- BaPb3Cl8 (I4/mmm): r²SCAN+rVV10 conventional cell volume (Z = 2) 698.2 Å³
- hexagonal CsNiBr₃ (cesium nickel tribromide) (P6₃/mmc): r²SCAN+rVV10 cell volume (Z = 4) 571.8 Å³, volume per atom 28.59 Å³
- GaBAsSb (R3m): PET-MAD-S 1.6 (machine-learned potential) (remark: doubtful: it relaxed to a cell whose proportions differ from the given one's by over 8%) volume of the conventional unit cell (hexagonal axes) 254.2 Å³, number of formula units Z 3, volume per atom 21.18 Å³
- cubic Li₂RhGa (F4̄3m): r2SCAN cell volume V (Z = 4) 209.8 Å³